DFT results

tetragonal PtRh3Ni2Al6 (space group I4mm, tetragonal); SevenNet-0 (machine-learned potential); cell volume V: 319.5 Å³; number of formula units Z: 2; volume per atom: 13.31 Å³
PdSe5 (space group R-3); HSE06; cell volume V (hexagonal axes): 3763 Å³; number of formula units Z: 18; volume per atom: 34.84 Å³
ZnAl2GeO6 (space group P-6m2); r²SCAN+D3(BJ); cell volume V: 102.5 Å³; number of formula units Z: 1
monoclinic CaCdSi2O6 (space group C2/c, monoclinic); SevenNet-0 (machine-learned potential); cell volume V (Z = 4): 507.5 Å³
rhombohedral Co2NiCu (space group R3m, rhombohedral); PBEsol; cell volume V (hexagonal axes, Z = 3): 127.0 Å³
C40 CrSi2 (space group P6222); r2SCAN; cell volume V: 104.2 Å³; number of atoms in the cell: 9; volume per atom: 11.58 Å³
chalcopyrite silver gallium diselenide (space group I-42d, tetragonal); r²SCAN+D4; cell volume V (16 atoms): 392.6 Å³
trigonal V2CCl2 (space group P-3m1, trigonal); r2SCAN; cell volume V: 75.85 Å³; number of formula units Z: 1